First-principles data

[r2SCAN] Mn3Co4Pt3 (P3m1) (remark: doubtful; another spin order may be lower): magnetic moment per formula unit = 17.77 μB
[r2SCAN] orthorhombic Sb3SiTi5 (Pnma) (remark: the magnetic order is undecided): magnetic moment per formula unit = 0.19 μB